AgCuInGaTe4 (space group I-4), temperature: 900, bands: hse06, carriers: holes, doping: 19 | phonons at Γ and the response to a field (r2SCAN+rVV10) | static dielectric constant used in AMSET 13.0 | effective polar phonon energy 21 meV
Ca3Sb2 (space group Pnma), temperature: 900, bands: hse06, carriers: holes, doping: 19 | phonons at Γ and the response to a field (r2SCAN) | static dielectric constant used in AMSET 16.9 | effective polar phonon energy 23 meV
α-germanium selenide (space group Pnma), temperature: 600, bands: hse06, carriers: electrons, doping: 19 | phonons at Γ and the response to a field (r2SCAN+rVV10) | static dielectric constant used in AMSET 19.1 | effective polar phonon energy 26 meV
MgNb2O6 (space group Pbcn) | phonons at Γ and the response to a field (r2SCAN) | static dielectric constant used in AMSET 21.7 | effective polar phonon energy 78 meV
3R-ZrCl2 (space group R3m) | phonons at Γ and the response to a field (r2SCAN+rVV10) | static dielectric constant used in AMSET 9.3 | effective polar phonon energy 39 meV
AuCdCuSiTe4 (space group I-4) | phonons at Γ and the response to a field (r2SCAN+rVV10) | static dielectric constant used in AMSET 15.4 | effective polar phonon energy 12 meV
As4Mg (space group P4_12_12), temperature: 900, bands: hse06, carriers: electrons, doping: 19 | phonons at Γ and the response to a field (r2SCAN+rVV10) | static dielectric constant used in AMSET 14.4 | effective polar phonon energy 24 meV
Hf3Ni3Sb4 (space group I-43d) | phonons at Γ and the response to a field (r2SCAN) | static dielectric constant used in AMSET 43.8 | effective polar phonon energy 20 meV
sodium phosphide (space group P6_3/mmc) | phonons at Γ and the response to a field (r2SCAN+rVV10) | static dielectric constant used in AMSET 12.0 | effective polar phonon energy 30 meV
AgZnGaTe3 (space group Cm) | phonons at Γ and the response to a field (r2SCAN) | static dielectric constant used in AMSET 12.0 | effective polar phonon energy 23 meV